[r2SCAN with HSE06 band edges] spinel Sn3N4 [Fd-3m], Sn on N's site: (2+/3+) defect level above the top of the valence band = 1.57 eV, (2+/3+) defect level below the bottom of the conduction band = 0.07 eV, (1+/2+) defect level above the top of the valence band = 1.60 eV, (1+/2+) defect level below the bottom of the conduction band = 0.03 eV, donor ionization energy (0/1+) = 0.01 eV
[DD-RSH-CAM] monoclinic B2 O6 Ti1 Zn1 [P2_1/c], Li_{Zn} center (remark: further charges may be stable): acceptor ionization energy (1-/0) = 1.80 eV, (1-/0) defect level below the bottom of the conduction band = 4.16 eV
[DD-RSH-CAM] M-LiTa3O8, Ta_{Li} center: (3+/4+) defect level above the top of the valence band = 4.54 eV, (3+/4+) defect level below the bottom of the conduction band = 1.67 eV, (2+/3+) defect level above the top of the valence band = 4.98 eV, (2+/3+) defect level below the bottom of the conduction band = 1.23 eV
[hybrid DFT (HSE06)] stannite CuZn2GaSe4 [I-42m], Se vacancy: (0/2+) defect level above the top of the valence band = 0.64 eV, (0/2+) defect level below the bottom of the conduction band = 1.16 eV
[DD-RSH-CAM] orthorhombic As1 P1 Si1 Zn1 [I2_12_12_1], V_{Zn} center (remark: further charges may be stable): (2-/2+) defect level above the top of the valence band = 0.32 eV, (2-/2+) defect level below the bottom of the conduction band = 1.53 eV
[r2SCAN with HSE06 band edges] Ag2CdSiSe2S2 [C2], Si vacancy: (1+/2+) defect level above the top of the valence band = 0.55 eV, (1+/2+) defect level below the bottom of the conduction band = 1.17 eV, (2-/1-) defect level above the top of the valence band = 1.21 eV, (2-/1-) defect level below the bottom of the conduction band = 0.51 eV
[DD-RSH-CAM] orthorhombic F3 K1 Sr1 [Pmmn], V_{F} center, Wyckoff position 2b at (0.25, 0.75, 0.09) (remark: By its imaginary polar vibration the perfect crystal would distort at 0 K, and these numbers are for the undistorted form): (0/1+) defect level above the top of the valence band = 9.99 eV, donor ionization energy (0/1+) = 2.48 eV, acceptor ionization energy (1-/0) = 11.10 eV, (1-/0) defect level below the bottom of the conduction band = 1.38 eV
[hybrid DFT (HSE06)] Sn2O3 [R-3], F on O's site (remark: further charges may be stable): (1-/1+) defect level above the top of the valence band = 1.86 eV, (1-/1+) defect level below the bottom of the conduction band = 1.35 eV